{"formula": "Sr2Cu3O5", "sg": "Cmmm", "xc": "PBEsol", "cell volume V [Å³]": 258.8, "number of atoms in the cell": 20}
{"formula": "orthorhombic AlB3P4", "sg": "Imm2, orthorhombic", "xc": "PET-MAD-S 1.6+D3(BJ) (machine-learned potential)", "remark": "doubtful: it relaxed to a cell whose proportions differ from the given one's by over 8%", "cell volume V [Å³]": 287.4, "number of atoms in the cell": 16}
{"formula": "Ta36SnSi17C18", "sg": "P-6m2", "xc": "PBEsol", "cell volume V [Å³]": 980.6, "number of formula units Z": 1}
{"formula": "Cs2GeCl4", "sg": "Fmm2", "xc": "r2SCAN+rVV10", "cell volume V (28 atoms) [Å³]": 948.4}
{"formula": "trigonal Co3Cu2Pt", "sg": "P-3m1, trigonal", "xc": "r2SCAN", "cell volume V [Å³]": 570.2, "number of formula units Z": 8, "volume per atom [Å³]": 11.88}
{"formula": "GeSi2O6", "sg": "C222", "xc": "PBEsol", "cell volume V [Å³]": 263.8, "number of atoms in the cell": 18, "volume per atom [Å³]": 14.66}
{"formula": "rhombohedral Li8O6W", "sg": "R-3, rhombohedral", "xc": "LDA", "cell volume V (hexagonal axes) [Å³]": 371.0, "number of atoms in the cell": 45}
{"formula": "tetragonal Co2Si2Y", "sg": "I4/mmm, tetragonal", "xc": "PET-OMat-S (machine-learned potential)", "cell volume V (10 atoms) [Å³]": 146.4}
{"formula": "trigonal CGe6Si5", "sg": "P3m1, trigonal", "xc": "rSCAN", "remark": "doubtful: the cell isn't fully relaxed", "cell volume V [Å³]": 236.5, "number of formula units Z": 1}
{"formula": "hexagonal AuCs", "sg": "P-6m2, hexagonal", "xc": "LDA", "cell volume V [Å³]": 79.61, "number of formula units Z": 1, "volume per atom [Å³]": 39.80}
{"formula": "hexagonal CaIn2Pd4Y", "sg": "P-6m2, hexagonal", "xc": "r2SCAN", "cell volume V [Å³]": 163.4, "number of atoms in the cell": 8}
{"formula": "monoclinic IrNi5Te12", "sg": "C2/m, monoclinic", "xc": "r2SCAN+rVV10", "cell volume V (Z = 2) [Å³]": 857.2}
{"formula": "cubic GaSe", "sg": "F-43m, cubic", "xc": "PBE+D3(BJ)", "cell volume V (8 atoms) [Å³]": 227.1}
{"formula": "tetragonal Mo11Si5", "sg": "I422, tetragonal", "xc": "r2SCAN", "cell volume V (32 atoms) [Å³]": 469.4}
{"formula": "spinel MnNi2O4", "xc": "r2SCAN", "cell volume V [Å³]": 557.6, "number of atoms in the cell": 56}
{"formula": "Y2Ag2Ga3", "sg": "C2/m", "xc": "r2SCAN", "cell volume V (Z = 2) [Å³]": 281.5}
{"formula": "V3CrB2", "sg": "Fmm2", "xc": "PET-OMat-S (machine-learned potential)", "cell volume V (24 atoms) [Å³]": 247.8, "volume per atom [Å³]": 10.33}
{"formula": "Cu2InGaSe4", "sg": "C2", "xc": "PBE", "cell volume V [Å³]": 385.3, "number of atoms in the cell": 16}
{"formula": "tetragonal ordered NaMg0.5Cd1.5AlTe4", "sg": "P-4, tetragonal", "xc": "HSE06", "cell volume V [Å³]": 555.0, "number of atoms in the cell": 16}
{"formula": "tetragonal AgAlZr", "sg": "I4mm, tetragonal", "xc": "HSE06", "cell volume V [Å³]": 109.8, "number of atoms in the cell": 6}
{"formula": "alpha-CaCr2O4", "xc": "r2SCAN+U", "cell volume V [Å³]": 327.6, "number of formula units Z": 4}
{"formula": "Ag12In3Bi", "sg": "Im-3m", "xc": "r2SCAN", "cell volume V (32 atoms) [Å³]": 605.7, "volume per atom [Å³]": 18.93}
{"formula": "triclinic Mg2MnN3", "sg": "P-1, triclinic", "xc": "PBEsol", "cell volume V (12 atoms) [Å³]": 138.9}
{"formula": "cubic Be3MgSe4", "sg": "P-43m, cubic", "xc": "B1WC", "cell volume V [Å³]": 151.5, "number of atoms in the cell": 8, "volume per atom [Å³]": 18.93}
{"formula": "tetragonal Ge2TaTi", "sg": "P4/mmm, tetragonal", "xc": "PBEsol", "cell volume V (4 atoms) [Å³]": 63.22}
{"formula": "trigonal AgBr6Cs2Ga", "sg": "P-3m1, trigonal", "xc": "HSEsol", "cell volume V (Z = 1) [Å³]": 332.9, "volume per atom [Å³]": 33.29}
{"formula": "monoclinic Cd5HgS3Te3", "sg": "Pm, monoclinic", "xc": "PET-OMAD-S+D3(BJ) (machine-learned potential)", "cell volume V (Z = 1) [Å³]": 338.1}
{"formula": "CsCl-type LiHg", "sg": "Pm-3m", "xc": "MACE-MPA-0 (machine-learned potential)", "cell volume V [Å³]": 36.97, "number of atoms in the cell": 2}
{"formula": "tetragonal Al2BiP", "sg": "I-42d, tetragonal", "xc": "HSE06+D3", "cell volume V (16 atoms) [Å³]": 391.2}
{"formula": "monoclinic S4WZr", "sg": "C2, monoclinic", "xc": "MACE-MPA-0 (machine-learned potential)", "cell volume V [Å³]": 1324, "number of atoms in the cell": 48, "volume per atom [Å³]": 27.59}
{"formula": "hexagonal Co2Th", "sg": "P6/mmm, hexagonal", "xc": "PET-OMat-S (machine-learned potential)", "cell volume V [Å³]": 53.58, "number of formula units Z": 1, "volume per atom [Å³]": 17.86}
{"formula": "HfS2", "sg": "Fd-3m", "xc": "PBEsol", "cell volume V [Å³]": 1058, "number of atoms in the cell": 48}